crystal	space group	theory	result
GePbPd6Sc	P-6, #174	SCAN+rVV10	cell volume (Z = 1) 146.0 Å³; volume per atom 16.23 Å³
Lu2Si2O7	P-1	r2SCAN	cell volume (44 atoms) 507.3 Å³; volume per atom 11.53 Å³
O2PbSr	Pmmn, #59	r2SCAN+rVV10	cell volume 166.3 Å³; number of formula units Z 2
CdCsNpSe3	Cmcm, #63	r2SCAN+rVV10	cell volume (24 atoms) 775.9 Å³
Al2Ga2Ru3	I4/mmm, #139	r2SCAN	cell volume 190.0 Å³; number of atoms in the cell 14
Cl4CrCs2I2In	I4/mmm, #139	r2SCAN	cell volume (Z = 2) 702.2 Å³
BiCsKRb	F-43m, #216	PBEsol	cell volume (Z = 4) 689.4 Å³; volume per atom 43.09 Å³
C14H4F6N4	P-1	HSE06+D3(BJ)	cell volume (Z = 1) 313.6 Å³
C2GeSi	R3m, #160	optB88-vdW	cell volume (hexagonal axes) 136.6 Å³; number of formula units Z 3; volume per atom 11.38 Å³
AlBeCuTe4Zn	I-4, #82	r2SCAN+rVV10	cell volume (Z = 2) 416.8 Å³
B2 thallous chloride	-	vdW-DF3-opt2	cell volume 55.24 Å³; number of atoms in the cell 2
CdMgSSe	P4/mmm, #123	HSE06	cell volume 82.22 Å³; number of formula units Z 1